Q: What does HSE06 + SOC give for As2TeSe2 in R3m?
A: The undoped conductivity σ along lattice vector a divided by scattering time τ at 600 K is 0.012 ×10¹⁸ per Ω m s, the undoped conductivity σ along lattice vector a divided by scattering time τ at 900 K is 0.24 ×10¹⁸ per Ω m s, the σcc/τ at zero doping and T = 600 K is 0.0052 ×10¹⁸ per Ω m s and the σcc/τ at zero doping and T = 900 K is 0.098 ×10¹⁸ per Ω m s.

Task: estimate the HSE06 + SOC result for HgZnSe2 in Cm.
Answer: intrinsic conductivity normalised by the scattering time τ along the axis of highest σ at 600 K 0.00094 ×10¹⁸ per Ω m s, intrinsic conductivity normalised by the scattering time τ along the axis of highest σ at 900 K 0.027 ×10¹⁸ per Ω m s, electrical conductivity divided by relaxation time (undoped, second-best conducting axis, 600 K) 0.00081 ×10¹⁸ per Ω m s, electrical conductivity divided by relaxation time (undoped, second-best conducting axis, 900 K) 0.024 ×10¹⁸ per Ω m s, lowest principal conductivity over scattering time at 600 K without doping 0.00076 ×10¹⁸ per Ω m s and lowest principal conductivity over scattering time at 900 K without doping 0.023 ×10¹⁸ per Ω m s

Task: estimate the r2SCAN + SOC result for Na2AuAs in Cmcm (remark: The undoped crystal's own electrons and holes change the coefficient by 10 μV/K or more up to 10¹⁹ per cm³ at 600 K and up to 10¹⁹ at 900 K, and the second set's often at heavier doping and lower temperature too. Those values, of which some even have their sign reversed, hang on the gap, and on giving electrons and holes the same relaxation time. r2SCAN usually makes a gap too narrow. HSE06 gives these bands a gap of 0.69 eV).
Answer: undoped conductivity σ along lattice vector a divided by scattering time τ at 300 K 0.00020 ×10¹⁸ per Ω m s, undoped conductivity σ along lattice vector a divided by scattering time τ at 600 K 0.043 ×10¹⁸ per Ω m s, undoped conductivity σ along lattice vector a divided by scattering time τ at 900 K 0.30 ×10¹⁸ per Ω m s, σb/τ (undoped, 300 K) 0.00017 ×10¹⁸ per Ω m s, σb/τ (undoped, 600 K) 0.038 ×10¹⁸ per Ω m s and σb/τ (undoped, 900 K) 0.30 ×10¹⁸ per Ω m s

Q: What does r2SCAN + SOC give for Sb2TeSe2 in R-3m (remark: The undoped crystal's own electrons and holes change the coefficient by 10 μV/K or more up to 10¹⁹ per cm³ at 600 K and up to 10²⁰ at 900 K, and the second set's often at heavier doping and lower temperature too. Those values, of which some even have their sign reversed, hang on the gap, and on giving electrons and holes the same relaxation time. r2SCAN usually makes a gap too narrow. HSE06 gives these bands a gap of 0.50 eV)?
A: The undoped conductivity σ along lattice vector a divided by scattering time τ at 300 K is 0.0015 ×10¹⁸ per Ω m s, the undoped conductivity σ along lattice vector a divided by scattering time τ at 900 K is 1.5 ×10¹⁸ per Ω m s and the σcc/τ at zero doping and T = 900 K is 0.64 ×10¹⁸ per Ω m s.

Task: estimate the HSE06 + SOC result for BaIn in Cmcm.
Answer: electrical conductivity per relaxation time σ/τ of the undoped material at 300 K 86 ×10¹⁸ per Ω m s, electrical conductivity per relaxation time σ/τ of the undoped material at 600 K 89 ×10¹⁸ per Ω m s and electrical conductivity per relaxation time σ/τ of the undoped material at 900 K 92 ×10¹⁸ per Ω m s

Q: What does r2SCAN + SOC give for Ca2CrN3 in P-1 (remark: The undoped crystal's own electrons and holes change the coefficient by 10 μV/K or more up to 10¹⁹ per cm³ at 900 K, and the second set's often at heavier doping and lower temperature too. Those values, of which some even have their sign reversed, hang on the gap, and on giving electrons and holes the same relaxation time. r2SCAN usually makes a gap too narrow. HSE06 gives these bands a gap of 2.04 eV)?
A: The intrinsic conductivity normalised by the scattering time τ along the axis of highest σ at 600 K is 0.0010 ×10¹⁸ per Ω m s, the intrinsic conductivity normalised by the scattering time τ along the axis of highest σ at 900 K is 0.043 ×10¹⁸ per Ω m s, the electrical conductivity divided by relaxation time (undoped, second-best conducting axis, 600 K) is 0.00064 ×10¹⁸ per Ω m s, the electrical conductivity divided by relaxation time (undoped, second-best conducting axis, 900 K) is 0.026 ×10¹⁸ per Ω m s, the lowest principal conductivity over scattering time at 600 K without doping is 0.00037 ×10¹⁸ per Ω m s and the lowest principal conductivity over scattering time at 900 K without doping is 0.015 ×10¹⁸ per Ω m s.

Task: estimate the r2SCAN + SOC result for Ga2GeS in I-42d (remark: The undoped crystal's own electrons and holes change the coefficient by 10 μV/K or more up to 10¹⁸ per cm³ at 900 K, and the second set's often at heavier doping and lower temperature too. Those values hang on the gap, and on giving electrons and holes the same relaxation time. r2SCAN usually makes a gap too narrow. HSE06 gives these bands a gap of 1.54 eV).
Answer: undoped conductivity σ along lattice vector a divided by scattering time τ at 900 K 0.0066 ×10¹⁸ per Ω m s and σcc/τ at zero doping and T = 900 K 0.0073 ×10¹⁸ per Ω m s

Q: What does r2SCAN + SOC give for Ag2Te2O7 in Imma (remark: The undoped crystal's own electrons and holes change the coefficient by 10 μV/K or more up to 10²¹ per cm³ at 300 K, up to 10²¹ at 600 K and up to 10²¹ at 900 K, and the second set's often at heavier doping and lower temperature too. Those values, of which some even have their sign reversed, hang on the overlap, and on giving electrons and holes the same relaxation time. r2SCAN can close a real gap. HSE06 gives these bands a gap of 0.65 eV; The holes are so heavy that they may hop rather than move in bands, which the calculation assumes)?
A: The σcc/τ at zero doping and T = 300 K is 4.7 ×10¹⁸ per Ω m s, the σcc/τ at zero doping and T = 600 K is 9.6 ×10¹⁸ per Ω m s and the σcc/τ at zero doping and T = 900 K is 15 ×10¹⁸ per Ω m s.

Q: What does r2SCAN + SOC give for Ag2HgSiSe2S2 in Fmm2 (remark: The undoped crystal's own electrons and holes change the coefficient by 10 μV/K or more up to 10¹⁸ per cm³ at 600 K and up to 10¹⁹ at 900 K, and the second set's often at heavier doping and lower temperature too. Those values, of which some even have their sign reversed, hang on the gap, and on giving electrons and holes the same relaxation time. r2SCAN usually makes a gap too narrow. HSE06 gives these bands a gap of 1.08 eV)?
A: The σcc/τ at zero doping and T = 300 K is 0.00017 ×10¹⁸ per Ω m s, the σcc/τ at zero doping and T = 600 K is 0.036 ×10¹⁸ per Ω m s and the σcc/τ at zero doping and T = 900 K is 0.27 ×10¹⁸ per Ω m s.

Q: What does r2SCAN + SOC give for Sr2CaAl2As4 in C2/m (remark: The undoped crystal's own electrons and holes change the coefficient by 10 μV/K or more up to 10¹⁸ per cm³ at 600 K and up to 10¹⁹ at 900 K, and the second set's often at heavier doping and lower temperature too. Those values, of which some even have their sign reversed, hang on the gap, and on giving electrons and holes the same relaxation time. r2SCAN usually makes a gap too narrow. HSE06 gives these bands a gap of 0.78 eV)?
A: The electrical conductivity per relaxation time σ/τ of the undoped material at 300 K is 5.4e-05 ×10¹⁸ per Ω m s, the electrical conductivity per relaxation time σ/τ of the undoped material at 600 K is 0.032 ×10¹⁸ per Ω m s and the electrical conductivity per relaxation time σ/τ of the undoped material at 900 K is 0.35 ×10¹⁸ per Ω m s.

Q: What does r2SCAN + SOC give for Ba4BiPO in I4mm (remark: The undoped crystal's own electrons and holes change the coefficient by 10 μV/K or more up to 10¹⁸ per cm³ at 600 K and up to 10¹⁹ at 900 K, and the second set's often at heavier doping and lower temperature too. Those values hang on the gap, and on giving electrons and holes the same relaxation time. r2SCAN usually makes a gap too narrow. HSE06 gives these bands a gap of 0.69 eV)?
A: The undoped conductivity σ along lattice vector a divided by scattering time τ at 300 K is 7.7e-05 ×10¹⁸ per Ω m s, the undoped conductivity σ along lattice vector a divided by scattering time τ at 600 K is 0.028 ×10¹⁸ per Ω m s, the undoped conductivity σ along lattice vector a divided by scattering time τ at 900 K is 0.26 ×10¹⁸ per Ω m s, the σcc/τ at zero doping and T = 300 K is 1.2e-05 ×10¹⁸ per Ω m s, the σcc/τ at zero doping and T = 600 K is 0.0043 ×10¹⁸ per Ω m s and the σcc/τ at zero doping and T = 900 K is 0.034 ×10¹⁸ per Ω m s.

Task: estimate the r2SCAN + SOC result for AgZn2GaO4 in I-42m (remark: The undoped crystal's own electrons and holes change the coefficient by 10 μV/K or more up to 10¹⁹ per cm³ at 600 K and up to 10²⁰ at 900 K, and the second set's often at heavier doping and lower temperature too. Those values, of which some even have their sign reversed, hang on the gap, and on giving electrons and holes the same relaxation time. r2SCAN usually makes a gap too narrow. HSE06 gives these bands a gap of 1.60 eV).
Answer: electrical conductivity per relaxation time σ/τ of the undoped material at 300 K 0.0010 ×10¹⁸ per Ω m s, electrical conductivity per relaxation time σ/τ of the undoped material at 600 K 0.20 ×10¹⁸ per Ω m s and electrical conductivity per relaxation time σ/τ of the undoped material at 900 K 1.3 ×10¹⁸ per Ω m s